Crystal; Symmetry; Functional; Result
6H-perovskite Ba₃MgSb₂O₉; -; PBE+D3; "unit cell volume 432.0 Å³; number of formula units Z 2"
V₂Fe; P3̄m1; DFT (PBEsol); unit cell volume (Z = 2) 70.21 Å³
NaTl₂MnCl₆; I4/m; r2SCAN+U+rVV10; "unit cell volume (20 atoms) 502.8 Å³; volume per atom 25.14 Å³"
Sr3Ni2Cu4P6; Immm; r2SCAN meta-GGA; "unit cell volume 502.5 Å³; number of atoms in the cell 30"
Nb₃MoInB₄; Immm; r2SCAN+rVV10; "unit cell volume 455.4 Å³; number of formula units Z 4; volume per atom 12.65 Å³"
SnPbGe₂Si₈; P1; DFT (PBEsol); unit cell volume (12 atoms) 273.2 Å³
ordered TaGe₀.₅Si₁.₅; Amm2; PW91; "unit cell volume 182.7 Å³; number of atoms in the cell 12; volume per atom 15.23 Å³"
TaPt₄; I4/m; DFT (PBEsol); "unit cell volume 153.4 Å³; number of atoms in the cell 10"
SnPtS₄; I4₁md; r2SCAN meta-GGA; "unit cell volume 499.9 Å³; number of formula units Z 4; volume per atom 20.83 Å³"
BaPd₂Zn₂; Fddd; r2SCAN meta-GGA; unit cell volume (40 atoms) 896.4 Å³
NaI; F4̄3m; DFT (PBE); "unit cell volume 367.7 Å³; number of formula units Z 4"
Ca₁₂Bi₇Ge₁₂SbO₄₈; R3̄; r2SCANh; "unit cell volume (hexagonal axes) 3247 Å³; number of atoms in the cell 240"
In2O3; P-3m1; PET-OMat-S (machine-learned potential); unit cell volume (Z = 1) 65.17 Å³
Na₂CoAlO₄; C2/m; DFT (PBE); "unit cell volume (16 atoms) 156.0 Å³; volume per atom 9.747 Å³"
ICl; P2₁/c; DFT (PBEsol); unit cell volume (16 atoms) 572.0 Å³
LiAgCO₃; P2₁; DFT (PBEsol); "unit cell volume (12 atoms) 135.4 Å³; volume per atom 11.28 Å³"
BeZn₄SSe₄; R3m; HSE06 hybrid DFT; "unit cell volume (hexagonal axes) 638.4 Å³; number of atoms in the cell 30"
Gd(NO3)(OH)2; P21; r2SCAN+rVV10; unit cell volume (18 atoms) 176.2 Å³
Bi₄GeTe₇; P3̄m1; r2SCAN+D4; "unit cell volume 406.3 Å³; number of formula units Z 1"
CoCr₂SnO₆; R3; r2SCAN+rVV10; "unit cell volume (hexagonal axes) 310.1 Å³; number of atoms in the cell 30"
SnGe₂Te₃; I4/mmm; SevenNet-l3i5 (machine-learned potential); "unit cell volume 350.4 Å³; number of formula units Z 2"
SnO₂; P6₃/mmc; r2SCAN meta-GGA; "unit cell volume (12 atoms) 345.5 Å³; volume per atom 28.79 Å³"
Ti₂CoRhBi₂; Pm; r2SCAN meta-GGA; unit cell volume (Z = 4) 457.0 Å³
V₃CrW₂; Amm2; DFT (PBEsol); unit cell volume (Z = 2) 161.8 Å³